formula & symmetry & method & result \\
\hline
Y₂Rh₃IrSi₄ (yttrium rhodium iridium silicide) & No. 115 & DFT-r2SCAN & unscreened plasma energy of the conduction electrons 4.27 eV; smallest principal Drude plasma energy ħω_p 2.85 eV; first (lowest) plasmon energy 19.02 eV; solar absorptance of an opaque sample 43 %; luminous transmittance of a 10 nm thick film 31 %; spectral width of the hyperbolic regime 0.00 eV \\
Nb₃AuC₂ (niobium gold carbide) & No. 194 & DFT-r2SCAN & unscreened plasma energy of the conduction electrons 3.67 eV; smallest principal Drude plasma energy ħω_p 3.51 eV; first (lowest) plasmon energy 17.31 eV; −Re(ε)/Im(ε) at a wavelength of 633 nm 0.34; solar absorptance of an opaque sample 39 %; luminous transmittance of a 10 nm thick film 23 % \\